| formula | space group | functional | result |
|---|---|---|---|
| Cu₃Sn | P6₃/mmc, No. 194 | r2SCAN | first moment of the normalized copper partial phonon density of states 135 cm⁻¹; first moment of the normalized tin partial phonon density of states 126 cm⁻¹ |
| BaFeF₄ | Cmc2₁, No. 36 | r2SCAN+U | first moment of the normalized barium partial phonon density of states 97 cm⁻¹; first moment of the normalized iron partial phonon density of states 218 cm⁻¹; first moment of the normalized fluorine partial phonon density of states 244 cm⁻¹ |
| gypsum (CaSO₄·2H₂O) | - | r2SCAN+rVV10 | first moment of the normalized calcium partial phonon density of states 217 cm⁻¹; first moment of the normalized hydrogen partial phonon density of states 1671 cm⁻¹; first moment of the normalized sulfur partial phonon density of states 688 cm⁻¹; first moment of the normalized oxygen partial phonon density of states 462 cm⁻¹ |
| Ca2WO5 | C2 | r2SCAN | first moment of the normalized calcium partial phonon density of states 232 cm⁻¹; first moment of the normalized tungsten partial phonon density of states 191 cm⁻¹; first moment of the normalized oxygen partial phonon density of states 442 cm⁻¹ |
| Ag₃CuS₂ | I4₁/a, No. 88 | r2SCAN | first moment of the normalized silver partial phonon density of states 70 cm⁻¹; first moment of the normalized copper partial phonon density of states 135 cm⁻¹; first moment of the normalized sulfur partial phonon density of states 234 cm⁻¹ |
| Cu₂In₂Se₃S | C2, No. 5 | r2SCAN | first moment of the normalized copper partial phonon density of states 112 cm⁻¹; first moment of the normalized indium partial phonon density of states 122 cm⁻¹; first moment of the normalized selenium partial phonon density of states 154 cm⁻¹; first moment of the normalized sulfur partial phonon density of states 260 cm⁻¹ |
| ZnGa₂GeN₄ | I4̄2m, No. 121 | r2SCAN | first moment of the normalized zinc partial phonon density of states 192 cm⁻¹; first moment of the normalized gallium partial phonon density of states 240 cm⁻¹; first moment of the normalized germanium partial phonon density of states 284 cm⁻¹; first moment of the normalized nitrogen partial phonon density of states 600 cm⁻¹ |
| Ag₂GeSeS₂ | Cmc2₁, No. 36 | r2SCAN | first moment of the normalized silver partial phonon density of states 65 cm⁻¹; first moment of the normalized germanium partial phonon density of states 193 cm⁻¹; first moment of the normalized selenium partial phonon density of states 142 cm⁻¹; first moment of the normalized sulfur partial phonon density of states 249 cm⁻¹ |
| Gd₂O₃ | R3̄c, No. 167 | r2SCAN | first moment of the normalized gadolinium partial phonon density of states 139 cm⁻¹; first moment of the normalized oxygen partial phonon density of states 370 cm⁻¹ |
| PdSe₂O₅ | C2/c, No. 15 | r2SCAN+rVV10 | first moment of the normalized palladium partial phonon density of states 180 cm⁻¹; first moment of the normalized selenium partial phonon density of states 255 cm⁻¹; first moment of the normalized oxygen partial phonon density of states 446 cm⁻¹ |
| 1T-Li₂MnO₂ | - | r2SCAN+U | first moment of the normalized lithium partial phonon density of states 480 cm⁻¹; first moment of the normalized manganese partial phonon density of states 179 cm⁻¹; first moment of the normalized oxygen partial phonon density of states 370 cm⁻¹ |
| Ba₂B₂O₅ | P1̄, No. 2 | r2SCAN | first moment of the normalized barium partial phonon density of states 99 cm⁻¹; first moment of the normalized boron partial phonon density of states 886 cm⁻¹; first moment of the normalized oxygen partial phonon density of states 453 cm⁻¹ |
| SrFeF₅ | C2/c, No. 15 | r2SCAN+U | first moment of the normalized strontium partial phonon density of states 145 cm⁻¹; first moment of the normalized iron partial phonon density of states 283 cm⁻¹; first moment of the normalized fluorine partial phonon density of states 266 cm⁻¹ |
| Ba₃AlHO₄ | Pnma, No. 62 | r2SCAN | first moment of the normalized barium partial phonon density of states 101 cm⁻¹; first moment of the normalized aluminum partial phonon density of states 490 cm⁻¹; first moment of the normalized oxygen partial phonon density of states 358 cm⁻¹; first moment of the normalized hydrogen partial phonon density of states 695 cm⁻¹ |
| scheelite-type BaMoO4 | I41/a | r2SCAN | first moment of the normalized barium partial phonon density of states 99 cm⁻¹; first moment of the normalized molybdenum partial phonon density of states 288 cm⁻¹; first moment of the normalized oxygen partial phonon density of states 417 cm⁻¹ |
| MgAgAs-type ErNiSb | - | r2SCAN | first moment of the normalized erbium partial phonon density of states 118 cm⁻¹; first moment of the normalized nickel partial phonon density of states 165 cm⁻¹; first moment of the normalized antimony partial phonon density of states 141 cm⁻¹ |
| Ba₆O₅F | C2/m, No. 12 | r2SCAN | first moment of the normalized barium partial phonon density of states 96 cm⁻¹; first moment of the normalized oxygen partial phonon density of states 230 cm⁻¹; first moment of the normalized fluorine partial phonon density of states 184 cm⁻¹ |
| LiSrAs | Pnma, No. 62 | r2SCAN | first moment of the normalized lithium partial phonon density of states 307 cm⁻¹; first moment of the normalized strontium partial phonon density of states 109 cm⁻¹; first moment of the normalized arsenic partial phonon density of states 127 cm⁻¹ |
| BaSr₃Sb₂O | I4mm, No. 107 | r2SCAN+rVV10 | first moment of the normalized barium partial phonon density of states 79 cm⁻¹; first moment of the normalized strontium partial phonon density of states 115 cm⁻¹; first moment of the normalized antimony partial phonon density of states 95 cm⁻¹; first moment of the normalized oxygen partial phonon density of states 288 cm⁻¹ |
| BaLa₂Ta₂N₆ | I4/mmm, No. 139 | r2SCAN | first moment of the normalized barium partial phonon density of states 107 cm⁻¹; first moment of the normalized lanthanum partial phonon density of states 127 cm⁻¹; first moment of the normalized tantalum partial phonon density of states 172 cm⁻¹; first moment of the normalized nitrogen partial phonon density of states 433 cm⁻¹ |
| Ni₂FeSe₄ | C2/m, No. 12 | r2SCAN | first moment of the normalized nickel partial phonon density of states 179 cm⁻¹; first moment of the normalized iron partial phonon density of states 132 cm⁻¹; first moment of the normalized selenium partial phonon density of states 143 cm⁻¹ |
| SrNi₄O₈ | R3̄m, No. 166 | r2SCAN+U | first moment of the normalized strontium partial phonon density of states 124 cm⁻¹; first moment of the normalized nickel partial phonon density of states 339 cm⁻¹; first moment of the normalized oxygen partial phonon density of states 494 cm⁻¹ |
| KLiTe | P4/nmm, No. 129 | r2SCAN+rVV10 | first moment of the normalized potassium partial phonon density of states 108 cm⁻¹; first moment of the normalized lithium partial phonon density of states 284 cm⁻¹; first moment of the normalized tellurium partial phonon density of states 80 cm⁻¹ |
| BaZnOSe | Cmcm, No. 63 | r2SCAN | first moment of the normalized barium partial phonon density of states 90 cm⁻¹; first moment of the normalized zinc partial phonon density of states 173 cm⁻¹; first moment of the normalized oxygen partial phonon density of states 306 cm⁻¹; first moment of the normalized selenium partial phonon density of states 140 cm⁻¹ |
| CuC₄ONH₇Cl | C2/m, No. 12 | r2SCAN+rVV10 | first moment of the normalized nitrogen partial phonon density of states 789 cm⁻¹; first moment of the normalized hydrogen partial phonon density of states 1690 cm⁻¹; first moment of the normalized copper partial phonon density of states 156 cm⁻¹; first moment of the normalized carbon partial phonon density of states 788 cm⁻¹; first moment of the normalized oxygen partial phonon density of states 427 cm⁻¹; first moment of the normalized chlorine partial phonon density of states 158 cm⁻¹ |
| NaScP₂S₆ | Fdd2, No. 43 | r2SCAN | first moment of the normalized sodium partial phonon density of states 128 cm⁻¹; first moment of the normalized scandium partial phonon density of states 215 cm⁻¹; first moment of the normalized phosphorus partial phonon density of states 413 cm⁻¹; first moment of the normalized sulfur partial phonon density of states 241 cm⁻¹ |
| layered LiNbO₂ | - | r2SCAN | first moment of the normalized lithium partial phonon density of states 336 cm⁻¹; first moment of the normalized niobium partial phonon density of states 291 cm⁻¹; first moment of the normalized oxygen partial phonon density of states 467 cm⁻¹ |
| RhSnS | P2₁/c, No. 14 | r2SCAN | DOS-weighted average phonon frequency ω_av 204 cm⁻¹; Debye temperature from the mean phonon frequency 392 K; widest phononic band gap 29 cm⁻¹; ZPE 38.0 meV per atom; specific isochoric heat capacity c_v at T = 298 K 0.269 kJ/(kg K) |
| Sc₃SbTe₃ | I4₁32, No. 214 | r2SCAN+rVV10 | first moment of the normalized scandium partial phonon density of states 182 cm⁻¹; first moment of the normalized antimony partial phonon density of states 122 cm⁻¹; first moment of the normalized tellurium partial phonon density of states 101 cm⁻¹ |
| MgMnGe₂O₆ | C2/c, No. 15 | r2SCAN+U | first moment of the normalized magnesium partial phonon density of states 302 cm⁻¹; first moment of the normalized manganese partial phonon density of states 200 cm⁻¹; first moment of the normalized germanium partial phonon density of states 295 cm⁻¹; first moment of the normalized oxygen partial phonon density of states 472 cm⁻¹ |
| Gd₅Pb₃ | P6₃/mcm, No. 193 | r2SCAN | first moment of the normalized gadolinium partial phonon density of states 85 cm⁻¹; first moment of the normalized lead partial phonon density of states 80 cm⁻¹ |
| CoSiF₆ | R3̄, No. 148 | r2SCAN+U | first moment of the normalized cobalt partial phonon density of states 215 cm⁻¹; first moment of the normalized silicon partial phonon density of states 565 cm⁻¹; first moment of the normalized fluorine partial phonon density of states 366 cm⁻¹ |